DFT results

Calculations on Br vacancy in C19H13BrO3S in P-1 with r2SCAN+rVV10 with HSE06 band edges yield a zero phonon line (hole capture at charge -1) of 2.91 eV, a relaxation energy (hole capture at charge -1) of 0.60 eV, a mean phonon energy (hole capture at charge -1) of 111 meV, a classical barrier to nonradiative capture (hole capture at charge -1) of 2.22 eV, an emission peak if radiative (hole capture at charge -1) of 2.31 eV and an emission width at 300 K (hole capture at charge -1) of 0.62 eV.